Computed values

CoIr₃Ru₃ (#160) was studied in PBEsol, where its cell volume (hexagonal axes) equals 279.5 Å³ and its number of formula units Z equals 3. LaSe₂F (#6) was studied in r2SCAN+rVV10, where its cell volume (8 atoms) equals 200.6 Å³. Within rigid-ion Morse (force field), ZrCaO₃ (#167) is found to have a cell volume (hexagonal axes, Z = 6) of 397.7 Å³. Within PBEsol, GaAlAg₂Se₄ (#82) is found to have a cell volume of 387.0 Å³ and a number of formula units Z of 2. Zr₂Pr₂O₅S₂ (#139) was studied in PET-OMat-S+D3(BJ) (machine-learned potential), where its cell volume equals 386.0 Å³ and its number of atoms in the cell equals 22. Ba3Al2MoO9 (P-3m1) was studied in HSE06, where its cell volume (15 atoms) equals 183.8 Å³. Bi₂RaO₆ (#162) was studied in r2SCAN, where its cell volume (Z = 1) equals 164.0 Å³. Within r2SCAN, Ca₂AsS (#166) is found to have a cell volume (hexagonal axes, Z = 3) of 297.2 Å³ and a volume per atom of 24.77 Å³. AuScGe (#186) was studied in PBEsol, where its cell volume equals 109.2 Å³ and its number of formula units Z equals 2. calcite-type GaBO₃ (#167) was studied in AM05, where its cell volume (hexagonal axes, Z = 6) equals 259.5 Å³. Within PW91, InGaP2 (P3m1) is found to have a cell volume of 95.98 Å³ and a number of formula units Z of 1. ErPbH (P4/nmm) was studied in r2SCAN+rVV10, where its cell volume (6 atoms) equals 112.3 Å³. NbTiN₂ (#166) was studied in MACE-MPA-0 (machine-learned potential), where its cell volume (hexagonal axes) equals 122.5 Å³, its number of formula units Z equals 3 and its volume per atom equals 10.21 Å³. InAu₂Ag (#216) was studied in r2SCAN, where its cell volume equals 294.3 Å³, its number of formula units Z equals 4 and its volume per atom equals 18.39 Å³. Within optB86b-vdW, InSi4S (R-3m) is found to have a cell volume (hexagonal axes) of 806.4 Å³ and a number of formula units Z of 6. diaspore (HAlO₂) (#62) was studied in PBEsol, where its cell volume (Z = 4) equals 117.1 Å³. Within PBE, TiNb3WC5 (R3m) is found to have a cell volume (hexagonal axes) of 326.7 Å³ and a number of atoms in the cell of 30. RuIrScAs₂ (#22) was studied in SevenNet-0 (machine-learned potential), where its cell volume (20 atoms) equals 342.1 Å³. MoZrSiGe (#123) was studied in PET-OMAD-S (machine-learned potential), where its cell volume (Z = 2) equals 128.4 Å³ and its volume per atom equals 16.04 Å³. AuZn3 (I4/mmm) was studied in BEEF-vdW, where its cell volume (8 atoms) equals 128.2 Å³. C₁₅H₁₀Br₂N₂O₂ (#2) was studied in r2SCAN+rVV10, where its cell volume (62 atoms) equals 693.8 Å³. GaY₂Si₂ (#12) was studied in r2SCAN, where its cell volume equals 204.6 Å³, its number of formula units Z equals 2 and its volume per atom equals 20.46 Å³. Fe₃LaBa₂O₉ (#123) was studied in r2SCAN, where its cell volume equals 182.6 Å³ and its number of formula units Z equals 1. Within r2SCAN+rVV10, Mg3ZnSe4 (I-42m) is found to have a cell volume of 401.9 Å³, a number of formula units Z of 2 and a volume per atom of 25.12 Å³. Be₂Si₂P₃As (#5) was studied in PBEsol, where its cell volume equals 272.7 Å³ and its number of formula units Z equals 2. Nd2NiSn3 (P6/mmm) was studied in PBE, where its cell volume equals 310.9 Å³, its number of formula units Z equals 2 and its volume per atom equals 25.91 Å³. Rh₂NiY₃ (#62) was studied in r2SCAN, where its cell volume equals 500.9 Å³ and its number of formula units Z equals 4. PtMnSe₂S₂ (#10) was studied in SCAN+rVV10 (remark: not the ground state), where its cell volume (6 atoms) equals 121.6 Å³ and its volume per atom equals 20.27 Å³. Within HISS, SnAu₂Ag₂ (#8) is found to have a cell volume (10 atoms) of 185.8 Å³. ordered Cd₀.₅Hg₀.₅Te (#156) was studied in Stillinger-Weber (force field), where its cell volume equals 135.4 Å³ and its number of atoms in the cell equals 4. α-BeCl2 (Ibam) was studied in LDA, where its cell volume (12 atoms) equals 238.1 Å³. Sr2V3O9 (P21/c) was studied in r2SCAN+U, where its cell volume (56 atoms) equals 740.9 Å³.